First-principles data

Formula; Space group; Method; Remark; Result
CuGdO2; P63/mmc, hexagonal; hybrid DFT (HSE06); -; unit cell volume (Z = 2) 128.8 Å³
Y2O3; Pbcn; DFT (r2SCAN); -; "unit cell volume (Z = 4) 281.9 Å³; volume per atom 14.10 Å³"
CoHf8; I4/mmm, tetragonal; PET-OMat-S (machine-learned potential); -; volume of the conventional unit cell (18 atoms) 372.5 Å³
Li7AlGe2P6; P1; r2SCANh; -; "unit cell volume (Z = 1) 280.5 Å³; volume per atom 17.53 Å³"
Ir8TlW; Cmmm, orthorhombic; DFT (r2SCAN); -; unit cell volume (40 atoms) 657.2 Å³
In4Sn; R3m; DFT (r2SCAN); -; "conventional cell volume (hexagonal axes) 400.7 Å³; number of formula units Z 3"
O5V2; P4/n, tetragonal; r2SCAN+D4; -; unit-cell volume (Z = 2) 171.9 Å³
brucite H2MgO2; -; DFT (r2SCAN); -; cell volume (5 atoms) 40.05 Å³
TaNb2WO8; P-1; PET-OMat-S (machine-learned potential); -; unit cell volume (Z = 1) 148.4 Å³
MnSn2; Fddd, orthorhombic; MACE-MPA-0 (machine-learned potential); not the ground state; "unit-cell volume 975.8 Å³; number of formula units Z 16; volume per atom 20.33 Å³"
m-LaNbO4; -; DFT (PBEsol); -; "cell volume V 326.3 Å³; number of formula units Z 4"
Hf3N7V4; C2/m, monoclinic; MACE-MPA-0 (machine-learned potential); -; "unit-cell volume 287.6 Å³; number of atoms in the cell 28"
AuSn; R-3m, rhombohedral; DFT (PBEsol); -; cell volume (hexagonal axes, Z = 3) 134.0 Å³
MgS2SeZn2; I-4m2, tetragonal; DFT-LDA; -; "unit-cell volume 247.0 Å³; number of formula units Z 2"
GeSn7; P-43m; PET-MAD-S 1.6 (machine-learned potential); -; "unit-cell volume 271.6 Å³; number of formula units Z 1; volume per atom 33.95 Å³"
AlPd4ZnZr2; P-3m1, trigonal; HSEsol; -; "unit cell volume 132.6 Å³; number of formula units Z 1"
In2AlP2As; P3m1; BLYP; -; "unit cell volume 162.1 Å³; number of atoms in the cell 6"
SZn; P3m1, trigonal; DFT (PBEsol); -; unit cell volume (Z = 10) 384.3 Å³
Al2Co2FeRuTi2; P-4m2, tetragonal; DFT (PBEsol); -; "conventional cell volume 98.57 Å³; number of atoms in the cell 8"
CuIn5S8; F-43m, cubic; DFT (PBE); -; volume of the conventional unit cell (Z = 4) 1297 Å³
Cu4AgGa; Cmmm; DFT (r2SCAN); -; unit cell volume (Z = 2) 155.8 Å³
HgMgS2; R3m; DFT (r2SCAN); -; unit-cell volume (hexagonal axes, 12 atoms) 291.5 Å³
InLiSn; P63/mmc, hexagonal; PET-OMAD-S (machine-learned potential); -; "volume of the unit cell 138.2 Å³; number of formula units Z 2"
Ba2O6SnTi; P4/mmm, tetragonal; DFT (PBEsol); -; "unit cell volume 133.1 Å³; number of atoms in the cell 10; volume per atom 13.31 Å³"